DFT results

AgAlS2(110)/AgGaS2(110) heterointerface, fit 3 by HSE06 (remark: this method missed its lab check) => valence offset (film less substrate) -0.30 eV, conduction offset (film less substrate) 0.61 eV